DFT results

At the r2SCAN+U level, CuMn(PO₄)₂ (P2₁/m, No. 11) (absolute temperature 600 K) shows a lattice thermal conductivity of 1.8 W/mK, a phonon thermal conductivity of the isotopically pure crystal of 1.8 W/mK, a lattice thermal conductivity including grain-boundary scattering (100 nm grains) of 1.7 W/mK, a thermal diffusivity due to phonons of 0.61 mm²/s, an isochoric heat capacity Cv of 2.96 MJ/(m³ K) and a heat-capacity-weighted anharmonic linewidth-to-frequency ratio in percent of 5.9.
According to r2SCAN, sodium hexatitanate (C2/m, No. 12) (absolute temperature 300 K) has a lattice thermal conductivity along the a axis of 1.3 W/mK, a lattice contribution to the b-axis thermal conductivity of 2.5 W/mK and a LTC along the c-axis of 2.2 W/mK.
According to r2SCAN, ScInO₃ (R3̄, No. 148) (absolute temperature 300 K) has a lattice thermal conductivity of 11 W/mK, a phonon thermal conductivity of the isotopically pure crystal of 11 W/mK, a lattice thermal conductivity including grain-boundary scattering (100 nm grains) of 6.0 W/mK, a thermal diffusivity due to phonons of 4.3 mm²/s, an isochoric heat capacity Cv of 2.66 MJ/(m³ K) and a heat-capacity-weighted anharmonic linewidth-to-frequency ratio in percent of 1.7.
According to r2SCAN, FePt₂O₆ (P3̄1m, No. 162) (absolute temperature 600 K) (remark: metallic, and in good metals electrons carry most of the heat; the lattice part leaves out scattering by electrons, so may be too high) has a lattice thermal conductivity of 4.6 W/mK, a phonon thermal conductivity of the isotopically pure crystal of 4.6 W/mK, a lattice thermal conductivity including grain-boundary scattering (100 nm grains) of 3.9 W/mK, a thermal diffusivity due to phonons of 1.3 mm²/s, an isochoric heat capacity Cv of 3.58 MJ/(m³ K) and a heat-capacity-weighted anharmonic linewidth-to-frequency ratio in percent of 2.6.